Computed values

formula	space group	method	result
BiSbTe	P3m1, No. 156	PET-MAD-S 1.6 (machine-learned potential)	unit cell volume 310.5 Å³; number of atoms in the cell 9
SnInZn<sub>8</sub>Cu<sub>10</sub>	I4/mmm, No. 139	r2SCAN	volume of the unit cell (Z = 2) 535.6 Å³; volume per atom 13.39 Å³
Sn<sub>2</sub>BaTe<sub>3</sub>	P-3m1, No. 164	HSE06	unit cell volume (6 atoms) 216.1 Å³
Ni<sub>20</sub>Np<sub>3</sub>B<sub>6</sub>	Fm-3m, No. 225	r2SCAN	volume of the unit cell (Z = 4) 1241 Å³
AlNi	Pnma, No. 62	PBEsol	unit-cell volume 95.57 Å³; number of formula units Z 4
InScSe<sub>2</sub>	R-3m, No. 166	PBEsol	conventional cell volume (hexagonal axes) 290.9 Å³; number of atoms in the cell 12
Nb<sub>7</sub>HfN<sub>8</sub>	Cmmm, No. 65	r2SCAN	volume of the unit cell 347.4 Å³; number of atoms in the cell 32; volume per atom 10.86 Å³
CuO	P42/mmc	PBEsol	cell volume (Z = 2) 42.69 Å³
Cd<sub>2</sub>Ba	Imma, No. 74	r2SCAN+rVV10	unit-cell volume 371.5 Å³; number of atoms in the cell 12
WSrRa<sub>2</sub>O<sub>6</sub>	I4/m, No. 87	r2SCAN	volume of the conventional unit cell (Z = 2) 327.8 Å³
NbP	F-43m, No. 216	r2SCAN	volume of the unit cell 172.3 Å³; number of atoms in the cell 8
LaSbRu2O6	R3	MACE-MPA-0 (machine-learned potential)	unit cell volume (hexagonal axes, 30 atoms) 378.6 Å³; volume per atom 12.62 Å³